DFT results

Task: estimate the r²SCAN+rVV10 result for Fm-3m LaSe(100) on P-3m1 CaMg2As2(10-11) (remark: this method failed a lab check: work of separation).
Answer: work per unit area to separate the interface into two free surfaces 0.819 J/m^2

Q: What does r2SCAN meta-GGA give for Pt6PdNi (P4/mmm)?
A: The fractional change in magnetic moment per fractional change in volume is 1.73 and the K is 249 GPa.

Task: estimate the r²SCAN+D3 result for amorphous Ge32Si10Te36.5Se21.5 (remark: a learned potential made the glass).
Answer: ΔEf -0.053 eV atom⁻¹

Q: What does r2SCAN meta-GGA give for W2AgErO8 (C2/m) (for T = 600 K)?
A: The frequency at which the normalised accumulated lattice thermal conductivity for 100 nm crystallites reaches 50% is 74 cm⁻¹ and the frequency at which the normalised accumulated lattice thermal conductivity for 100 nm crystallites reaches 90% is 690 cm⁻¹.